{"formula": "Hf2Nb3Pt", "sg": "R-3m", "xc": "PBEsol+DMFT", "electronic specific heat coefficient C_el/T [mJ/(mol K²)]": 10.734}
{"formula": "tetragonal RhZr8", "sg": "I4/mmm, tetragonal", "xc": "PBEsol+DMFT", "electronic specific heat coefficient C_el/T [mJ/(mol K²)]": 32.004}
{"formula": "LaTiPt2Zn", "sg": "I-4m2", "xc": "PBEsol+DMFT", "electronic specific heat coefficient C_el/T [mJ/(mol K²)]": 16.865}
{"formula": "rhombohedral GaNi2PtSc4", "sg": "R-3m, rhombohedral", "xc": "PBEsol+DMFT", "electronic specific heat coefficient C_el/T [mJ/(mol K²)]": 13.440}